Simulation summary

Within AM05+SOC, bismuth oxytelluride (space group I4/mmm, #139) is found to have a near-Fermi-level density of states (DOS, window half-width ≈ 0.2 eV) of 0.087 states/eV per atom. Within PET-OMAD-S (machine-learned potential), Y2PtAu (space group Amm2) is found to have a lowest q = 0 optical phonon frequency ν$_{opt}$ (minus sign if imaginary) of 72.61 cm-1. barium magnesium nitride (BaMg$_2$N$_2$) (space group P$\bar{3}$m1, #164) was studied in PBEsol, where its calculated band gap equals 0.94 eV. Within r²SCAN+rVV10, the (010) surface of Cl$_2$OSb (space group Cm, #8) is found to have a surface ionization energy of 6.79 eV. sodium silver cobalt chloride (Na$_3$Ag$_3$CoCl$_8$) (space group R$\bar{3}$m, #166) was studied in r²SCAN+U, where its average volume per atom equals 22.7 Å3/atom. Within r²SCAN, magnesium hafnium zirconium nitride (Mg$_2$HfZrN$_4$) (space group P2/m, #10) (at 300 K) is found to have a frequency ω at which the normalized cumulative κ$_L$ reaches 50% of 82 cm-1 and a frequency ω at which the normalized cumulative κ$_L$ reaches 90% of 281 cm-1. the Y-Zr-Al compound YZr$_3$Al$_8$ (space group P3m1, #156) was studied in r²SCAN, where its interband ε$_2$ at 0.5 eV equals 58, its interband ε$_2$ at 0.75 eV equals 44, its interband ε$_2$ at 1 eV equals 41, its interband ε$_2$ at 1.25 eV equals 38, its interband ε$_2$ at 1.5 eV equals 29 and its interband ε$_2$ at 2 eV equals 26. Within rVV10, C$_5$FeS$_5$ (space group C2/c, #15) (at 6 GPa) is found to have an average volume per atom of 17.1 Å3/atom. Within r²SCAN+U+rVV10 and HSE06, Mn3Sb2O4I4 (space group Cmce) is found to have an electronic contribution to the dielectric constant of 4.45, an ionic contribution to the dielectric constant of 7.42, an index of refraction of 2.11, a double refraction of 0.161, a sub-bandgap reflectance of 0.127 and an α$_{el}$ of 42.3 Å³ per formula unit. Within r²SCAN, ScAu (space group Pnma) is found to have a Sc-site V$_{zz}$ of 2.43 ×10²¹ V/m², an asymmetry parameter of the electric field gradient at Sc of 0.73, a magnitude of the Sc quadrupole coupling constant of 12.9 MHz and a position of the highest-frequency peak in the scandium NQR spectrum of 2.61 MHz. Within r²SCAN, Ge$_2$Te$_2$Zr$_5$ (space group Cmce, #64) is found to have an optical reflectivity R at 450 nm of 42 %, an optical reflectivity R at 550 nm of 45 %, an optical reflectivity R at 633 nm of 50 % and an optical reflectivity R at 650 nm of 50 %. Within r²SCAN, Cs2LiRuH6 (space group P-3m1) is found to have a calculated band gap of 0.85 eV.